Q: What does PET-OMat-S (machine-learned potential) give for OsCrO6 (space group P4/mbm, No. 127)?
A: The cell volume V is 205.5 Å³, the number of formula units Z is 2 and the volume per atom is 12.84 Å³.

Q: What does PBE+D3(BJ) give for W2S3Se (space group Pm, No. 6)?
A: The unit cell volume is 107.9 Å³ and the number of atoms in the cell is 6.

Task: estimate the DFT (PBEsol) result for Pt2SrSb2 (space group P4/nmm, No. 129).
Answer: unit cell volume 229.3 Å³ and number of formula units Z 2

Task: estimate the DFT (PBE) result for LiSbS2 (space group C2/c).
Answer: conventional cell volume (16 atoms) 340.7 Å³